Simulation summary

With r2SCAN meta-GGA, we obtain for Ti3IrGa2 in P4/mmm a R(450 nm) of 50 %, a R(550 nm) of 54 %, a R(633 nm) of 57 % and a R(650 nm) of 57 %.
With r2SCAN meta-GGA, we obtain for monoclinic Ba<sub>4</sub>AcIr<sub>3</sub>O<sub>12</sub> in C2/m, monoclinic a DOS effective mass m<sub>d</sub>* of the conduction band of 7.6 m_e, a conduction band effective density of states N<sub>c</sub> at 300 K of 5.2e+20 per cm³, an energy of the next same-spin conduction band above the lowest conduction band of 0.58 eV, a m<sub>h</sub>* of 3.7 m_e, a hole density-of-states effective mass of 6.0 m_e and a valence band effective density of states N<sub>v</sub> at 300 K of 3.7e+20 per cm³.
Calculations on orthorhombic Sc<sub>4</sub>NiTe in Pnma, orthorhombic with r2SCAN meta-GGA yield an average volume per atom of 21.1 A^3/atom.
Calculations on BaNiP2O7 in P-1 with HSE06 hybrid DFT yield a high-frequency relative permittivity of 2.83, an index of refraction (n) of 1.68, an optical birefringence of 0.056, a sub-bandgap reflectance of 0.065 and an α<sub>el</sub> of 12.9 Å³ per formula unit.
Calculations on rock salt holmium monoantimonide with r²SCAN+rVV10 yield a plasma energy of 2.47 eV, a root mean square (RMS) electron velocity on the Fermi surface of 7.74 ×10⁵ m/s and a ρ<sub>0λ</sub> product of 63.2 ×10⁻¹⁶ Ω m².
Calculations on orthorhombic Zr<sub>2</sub>AlN<sub>3</sub> in Immm, orthorhombic with DFT (PBEsol) yield an average volume per atom of 10.8 A^3/atom.
Calculations on tetragonal CrTiWO<sub>6</sub> in P4<sub>2</sub>nm, tetragonal with r²SCAN+U yield a modulus of the titanium nuclear quadrupole coupling e²Qq/h of 14.3 MHz, a max. NQR freq. (Ti) of 2.98 MHz, an electric field gradient (EFG) V<sub>zz</sub> at tungsten nuclei of -13.0 ×10²¹ V/m² and an asymmetry parameter of the electric field gradient at W of 0.49.
Calculations on InAsO4 in Cmmm with r2SCAN meta-GGA yield a highest phonon frequency at q = 0 for the cell used in the calculation of 800.0 cm-1.
Calculations on K3LiMg2Cl8 in P-3m1 with r²SCAN+rVV10 yield an average volume per atom of 26.7 A^3/atom.
Calculations on RbMnUTe5 in Pmma, No. 51 with HSE06 hybrid DFT yield a calculated E<sub>g</sub> of 0.00 eV.
With r²SCAN+rVV10, we obtain for the (11-20) surface of CdIn4Sb4Se in R3m a specific surface energy of 0.52 J/m².
Calculations on V3GaC2 in P63/mmc with r2SCAN meta-GGA yield a formation enthalpy of -0.60 eV atom⁻¹.
With r2SCAN meta-GGA, we obtain for Sr2NiRh3As4 in P-4m2 a R(450 nm) of 39 %, a R(550 nm) of 47 %, a R(633 nm) of 52 % and a R(650 nm) of 53 %.
With HSE06 hybrid DFT, we obtain for monoclinic K<sub>3</sub>RbIn<sub>2</sub>Sb<sub>2</sub> in Pm, monoclinic a calculated minimum direct energy gap of 0.767 eV.
With r2SCAN meta-GGA, we obtain for VCu5 in P2/m a calculated E<sub>g</sub> of 0.00 eV.
Calculations on rhombohedral C<sub>3</sub>H<sub>18</sub>N<sub>3</sub>Na<sub>3</sub>O<sub>9</sub>S<sub>3</sub> in R-3, rhombohedral with r²SCAN+rVV10 yield an energy above the convex hull of 56 meV per atom, a cohesive energy per atom of 3.91 eV atom⁻¹ and a crystal density of 1.63 g/cm3.